silver antimonate (space group C2/m) by r2SCAN -> E_form -1.14 eV/atom